Simulation summary

Ta3P [I-42m], (110) surface | RPBE | DFT (RPBE) adsorption energy for N*: -1.56 eV
Y5GaSiS3 [Cm] | RPBE | DFT (RPBE) adsorption energy for N*: -0.80 eV
La4Sb2Te [I-42d], (001) surface | RPBE | DFT (RPBE) adsorption energy for N*: -2.32 eV
ordered Ca4YNi8Ge0.5Si1.5 [P21/c], (100) surface | RPBE | DFT (RPBE) adsorption energy for N*: -0.69 eV
HfTaC2 [R-3m], (10-14) surface | RPBE | DFT (RPBE) adsorption energy for N*: 0.44 eV